DFT results

Cs2BrIF2 (space group I4mm); HSE06; highest zone-centre vibration of the computed cell: 276.2 cm⁻¹
Ta2W2Ti (space group P-1); PET-OMat-S (machine-learned potential); highest zone-centre vibration of the computed cell: 230.4 cm⁻¹
MgCd5Te6 (space group Pm); r2SCAN; highest zone-centre vibration of the computed cell: 250.1 cm⁻¹; energy of mixing from MgTe and CdTe in the R3m structure: 1.033 meV/atom
TlRuCrO6 (space group P-31m); SevenNet-0 (machine-learned potential); highest zone-centre vibration of the computed cell: 544.1 cm⁻¹; energy relative to the P312 order: 28.82 meV/atom
BaBiSbO6 (space group P312); r2SCAN; highest zone-centre vibration of the computed cell: 645.4 cm⁻¹; energy of mixing from BaSb2O6 and BaBi2O6 in the P-31m structure: 4.134 meV/atom
HfVI6 (space group C2/m), biaxially strained by +1.5% in the (0001) plane; r2SCAN+D3(BJ); highest zone-centre vibration of the computed cell: 210.7 cm⁻¹; largest spin moment on one atom: 2.637 μB; energy relative to the unstrained cell: 1.194 meV/atom; mean in-plane stress, positive in tension: 0.317 GPa